First-principles data

When GeNbSi2C3Sn in Cm (on the lattice of GePbSi2C3Sn) is calculated with PBEsol, the min. optical phonon freq. at Γ (imag. as negative) is 108.3 cm-1.
We ran WC on Lu3SeP2 in Immm, no. 71 and found that its min. optical phonon freq. at Γ (imag. as negative) is 79.43 cm-1.
When IrRh2Pt in I-4m2, no. 119 is calculated with r2SCAN, the min. optical phonon freq. at Γ (imag. as negative) is 143.2 cm-1.
When Nb3W2V in P4/mmm is calculated with PBEsol, the min. optical phonon freq. at Γ (imag. as negative) is 68.24 cm-1.
When ordered Si0.5Ge0.25Sn0.25 in Cm, no. 8 (-1.5% axial strain in the [010] direction) is calculated with BEEF-vdW, the min. optical phonon freq. at Γ (imag. as negative) is 27.83 cm-1.
We ran PET-OMat-S (machine-learned potential) on YV2Ge2 in I4/mmm, no. 139 and found that its min. optical phonon freq. at Γ (imag. as negative) is 124.4 cm-1.
When MgAgF4 in P2_1/c, no. 14 is calculated with SevenNet-l3i5 (machine-learned potential), the min. optical phonon freq. at Γ (imag. as negative) is 58.65 cm-1.
When ScPdPtZn in F-43m, no. 216 is calculated with HSE06, the min. optical phonon freq. at Γ (imag. as negative) is 97.29 cm-1.